Calculated properties

* RbNbS2 [P6_3/mmc, No. 194]: hybrid DFT (HSE06) computed band gap 1.1 eV